{"formula": "ZnBaSbF", "sg": "P4/nmm, no. 129", "case": "electrons in the conduction band", "xc": "r2SCAN+SOC", "remark": "The undoped crystal's own electrons and holes change the coefficient by 10 μV/K or more up to 10²⁰ per cm³ at 300 K, up to 10²⁰ at 600 K and up to 10²⁰ at 900 K, and the second set's often at heavier doping and lower temperature too. Those values, of which some even have their sign reversed, hang on the overlap, and on giving electrons and holes the same relaxation time. r2SCAN can close a real gap", "Seebeck coefficient at 900 K and a carrier concentration of 1e+18 cm⁻³ [μV/K]": 4, "Seebeck coefficient at 900 K and a carrier concentration of 1e+19 cm⁻³ [μV/K]": 2, "Seebeck coefficient at 900 K and a carrier concentration of 1e+20 cm⁻³ [μV/K]": -11}
{"formula": "Cd2HgTe3", "sg": "Cc, no. 9", "case": "electrons in the conduction band", "xc": "HSE06+SOC", "Seebeck coefficient at 900 K and a carrier concentration of 1e+18 cm⁻³ [μV/K]": -300, "Seebeck coefficient at 900 K and a carrier concentration of 1e+19 cm⁻³ [μV/K]": -139}
{"formula": "AlAgGeS4", "sg": "I-4, no. 82", "case": "positive charge carriers (holes)", "xc": "HSE06+SOC", "Seebeck coefficient at 900 K and a carrier concentration of 1e+18 cm⁻³ [μV/K]": 798, "Seebeck coefficient at 900 K and a carrier concentration of 1e+19 cm⁻³ [μV/K]": 599, "Seebeck coefficient at 900 K and a carrier concentration of 1e+20 cm⁻³ [μV/K]": 401, "Seebeck coefficient at 900 K and a carrier concentration of 1e+21 cm⁻³ [μV/K]": 204}
{"formula": "NaClO4·2H2O", "sg": "P-1, no. 2", "case": "positive charge carriers (holes)", "xc": "HSE06+SOC", "remark": "The holes are so heavy that they may hop rather than move in bands, which the calculation assumes", "Seebeck coefficient at 900 K and a carrier concentration of 1e+18 cm⁻³ [μV/K]": 883, "Seebeck coefficient at 900 K and a carrier concentration of 1e+19 cm⁻³ [μV/K]": 684, "Seebeck coefficient at 900 K and a carrier concentration of 1e+20 cm⁻³ [μV/K]": 486, "Seebeck coefficient at 900 K and a carrier concentration of 1e+21 cm⁻³ [μV/K]": 287}
{"formula": "C4H14F5InN2", "sg": "Ibam, no. 72", "case": "positive charge carriers (holes)", "xc": "r2SCAN+SOC", "remark": "The holes are so heavy that they may hop rather than move in bands, which the calculation assumes", "Seebeck coefficient at 900 K and a carrier concentration of 1e+18 cm⁻³ [μV/K]": 862, "Seebeck coefficient at 900 K and a carrier concentration of 1e+19 cm⁻³ [μV/K]": 664, "Seebeck coefficient at 900 K and a carrier concentration of 1e+20 cm⁻³ [μV/K]": 465, "Seebeck coefficient at 900 K and a carrier concentration of 1e+21 cm⁻³ [μV/K]": 266}
{"formula": "AlPS4", "sg": "I222", "case": "electrons", "xc": "HSE06+SOC", "Seebeck coefficient at 900 K and a carrier concentration of 1e+18 cm⁻³ [μV/K]": -662, "Seebeck coefficient at 900 K and a carrier concentration of 1e+19 cm⁻³ [μV/K]": -464, "Seebeck coefficient at 900 K and a carrier concentration of 1e+20 cm⁻³ [μV/K]": -271, "Seebeck coefficient at 900 K and a carrier concentration of 1e+21 cm⁻³ [μV/K]": -113}
{"formula": "Sc2TeSe2", "sg": "Immm", "case": "holes", "xc": "HSE06+SOC", "Seebeck coefficient at 900 K and a carrier concentration of 1e+18 cm⁻³ [μV/K]": 527, "Seebeck coefficient at 900 K and a carrier concentration of 1e+19 cm⁻³ [μV/K]": 337, "Seebeck coefficient at 900 K and a carrier concentration of 1e+20 cm⁻³ [μV/K]": 184, "Seebeck coefficient at 900 K and a carrier concentration of 1e+21 cm⁻³ [μV/K]": 95}
{"formula": "Zn(HSeO3)2·2H2O", "sg": "P2_1/c, no. 14", "case": "electrons in the conduction band", "xc": "HSE06+SOC", "Seebeck coefficient at 900 K and a carrier concentration of 1e+18 cm⁻³ [μV/K]": -749, "Seebeck coefficient at 900 K and a carrier concentration of 1e+19 cm⁻³ [μV/K]": -550, "Seebeck coefficient at 900 K and a carrier concentration of 1e+20 cm⁻³ [μV/K]": -353, "Seebeck coefficient at 900 K and a carrier concentration of 1e+21 cm⁻³ [μV/K]": -158}
{"formula": "AgYBaTe3", "sg": "Cmcm, no. 63", "case": "positive charge carriers (holes)", "xc": "r2SCAN+SOC", "remark": "The undoped crystal's own electrons and holes change the coefficient by 10 μV/K or more up to 10¹⁸ per cm³ at 900 K, and the second set's often at heavier doping and lower temperature too. Those values hang on the gap, and on giving electrons and holes the same relaxation time. r2SCAN usually makes a gap too narrow. HSE06 gives these bands a gap of 1.09 eV", "Seebeck coefficient at 900 K and a carrier concentration of 1e+18 cm⁻³ [μV/K]": 466, "Seebeck coefficient at 900 K and a carrier concentration of 1e+19 cm⁻³ [μV/K]": 376, "Seebeck coefficient at 900 K and a carrier concentration of 1e+20 cm⁻³ [μV/K]": 201, "Seebeck coefficient at 900 K and a carrier concentration of 1e+21 cm⁻³ [μV/K]": 65}
{"formula": "Cu2YLaO2Se2", "sg": "P4mm, no. 99", "case": "positive charge carriers (holes)", "xc": "HSE06+SOC", "Seebeck coefficient at 900 K and a carrier concentration of 1e+18 cm⁻³ [μV/K]": 695, "Seebeck coefficient at 900 K and a carrier concentration of 1e+19 cm⁻³ [μV/K]": 497, "Seebeck coefficient at 900 K and a carrier concentration of 1e+20 cm⁻³ [μV/K]": 305, "Seebeck coefficient at 900 K and a carrier concentration of 1e+21 cm⁻³ [μV/K]": 138}
{"formula": "Sn3Ba5", "sg": "I4/mcm, no. 140", "case": "positive charge carriers (holes)", "xc": "HSE06+SOC", "Seebeck coefficient at 900 K and a carrier concentration of 1e+18 cm⁻³ [μV/K]": 28, "Seebeck coefficient at 900 K and a carrier concentration of 1e+19 cm⁻³ [μV/K]": 30, "Seebeck coefficient at 900 K and a carrier concentration of 1e+20 cm⁻³ [μV/K]": 45, "Seebeck coefficient at 900 K and a carrier concentration of 1e+21 cm⁻³ [μV/K]": 35}
{"formula": "CaGaO4B", "sg": "Ccc2, no. 37", "case": "positive charge carriers (holes)", "xc": "HSE06+SOC", "remark": "The holes are so heavy that they may hop rather than move in bands, which the calculation assumes", "Seebeck coefficient at 900 K and a carrier concentration of 1e+18 cm⁻³ [μV/K]": 886, "Seebeck coefficient at 900 K and a carrier concentration of 1e+19 cm⁻³ [μV/K]": 687, "Seebeck coefficient at 900 K and a carrier concentration of 1e+20 cm⁻³ [μV/K]": 489, "Seebeck coefficient at 900 K and a carrier concentration of 1e+21 cm⁻³ [μV/K]": 288}
{"formula": "AlAuS2", "sg": "R-3m, no. 166", "case": "electrons in the conduction band", "xc": "r2SCAN+SOC", "Seebeck coefficient at 900 K and a carrier concentration of 1e+18 cm⁻³ [μV/K]": -598, "Seebeck coefficient at 900 K and a carrier concentration of 1e+19 cm⁻³ [μV/K]": -401, "Seebeck coefficient at 900 K and a carrier concentration of 1e+20 cm⁻³ [μV/K]": -210, "Seebeck coefficient at 900 K and a carrier concentration of 1e+21 cm⁻³ [μV/K]": -73}
{"formula": "PtCaTeO6", "sg": "P312, no. 149", "case": "electrons in the conduction band", "xc": "r2SCAN+SOC", "Seebeck coefficient at 900 K and a carrier concentration of 1e+18 cm⁻³ [μV/K]": -804, "Seebeck coefficient at 900 K and a carrier concentration of 1e+19 cm⁻³ [μV/K]": -605, "Seebeck coefficient at 900 K and a carrier concentration of 1e+20 cm⁻³ [μV/K]": -407, "Seebeck coefficient at 900 K and a carrier concentration of 1e+21 cm⁻³ [μV/K]": -213}
{"formula": "SnNS", "sg": "P2_1/c, no. 14", "case": "positive charge carriers (holes)", "xc": "HSE06+SOC", "Seebeck coefficient at 900 K and a carrier concentration of 1e+18 cm⁻³ [μV/K]": 658, "Seebeck coefficient at 900 K and a carrier concentration of 1e+19 cm⁻³ [μV/K]": 460, "Seebeck coefficient at 900 K and a carrier concentration of 1e+20 cm⁻³ [μV/K]": 265, "Seebeck coefficient at 900 K and a carrier concentration of 1e+21 cm⁻³ [μV/K]": 96}
{"formula": "Li3TaO4", "sg": "P2/c", "case": "holes", "xc": "r2SCAN+SOC", "Seebeck coefficient at 900 K and a carrier concentration of 1e+18 cm⁻³ [μV/K]": 887, "Seebeck coefficient at 900 K and a carrier concentration of 1e+19 cm⁻³ [μV/K]": 689, "Seebeck coefficient at 900 K and a carrier concentration of 1e+20 cm⁻³ [μV/K]": 491, "Seebeck coefficient at 900 K and a carrier concentration of 1e+21 cm⁻³ [μV/K]": 296}